As2SSe2 [C2/m, no. 12] by r²SCAN+rVV10 shifted to the HSE06 gap -> long-wavelength refractive index 3.90, electronic dielectric constant 15.2, refractive index at 589 nm 5.21, birefringence in the long-wavelength limit 0.697, 589 nm birefringence 1.438, E_onset (direct absorption, α = 1/μm) 1.34 eV [experimental value: As2SSe2 (amorphous): refractive index = 2.7 (at 1550 nm)]
hawleyite (CdS) by r²SCAN+rVV10 -> total magnetic moment per atom 0.0 μB/atom
PrNi5B2 (praseodymium nickel boride) [P4/mmm, no. 123], (100) facet by RPBE -> DFT-RPBE adsorption energy E_ads of C 1.45 eV
Lu2WO6 (lutetium tungsten oxide) [P212121, no. 19], Sm-for-Lu substitution (Sm_Lu), 4a site at x = 0.04, y = 0.22, z = 0.87, growth conditions giving the lowest defect formation energy by r²SCAN with HSE06 band edges (remark: further charges may be stable) -> formation energy (EF = Eg/2) 0.17 eV
CN [Pnnm, no. 58], (010) in-plane biaxial strain of -4.5% by DFT (r2SCAN) -> lowest ω_opt(Γ) (< 0 if imaginary) 374.0 1/cm
O6Sc2Te [P321, no. 150] by DFT (r2SCAN) -> peak center of the strongest Raman line 726 1/cm, percentage contribution of the strongest mode to the total integrated Raman intensity 33, Raman efficiency (strongest line) 220 ×10⁻⁹ per cm per sr, Raman scattering efficiency integrated over the whole spectrum 670 ×10⁻⁹ per cm per sr, average electronic dielectric constant 4.06
W2B3 (tungsten boride) [R-3m, no. 166], (10-17) facet by r²SCAN+rVV10 -> γ_surf 4.0 J m⁻²
Pnma molybdenum trioxide (100)/Cmcm aluminum titanate (010) junction by r²SCAN+rVV10 with HSE06 band edges -> valence-band offset (MoO3 minus Al2TiO5) -0.533 eV, conduction-band offset (MoO3 minus Al2TiO5) -2.05 eV